Calculated properties

## Na2NiInF7 (Imma)
r²SCAN results
maximum local moment m_max: 1.70 μB
μ_0M_s: 0.00 T
energy advantage of parallel spin alignment over the best alternative arrangement: -23 meV per magnetic atom
measured: saturation moment per atom 0.00245 μB (spontaneous moment, extrapolated to 0 K, magnetisation)